DFT results

* orthorhombic Rh3Pt2Ga3 (space group Immm): r²SCAN plasma frequency 3.97 eV, rms Fermi velocity 3.60 ×10⁵ m/s, resistivity times mean free path 13.1 ×10⁻¹⁶ Ω m², lowest plasma frequency 3.77 eV, highest plasma frequency 4.15 eV, resistivity times mean free path along best axis 11.4 ×10⁻¹⁶ Ω m²
* YZn12 (space group I4/mmm): r²SCAN plasma frequency 5.85 eV, rms Fermi velocity 10.8 ×10⁵ m/s, resistivity times mean free path 16.1 ×10⁻¹⁶ Ω m², lowest plasma frequency 5.13 eV, highest plasma frequency 7.09 eV, resistivity times mean free path along best axis 11.2 ×10⁻¹⁶ Ω m²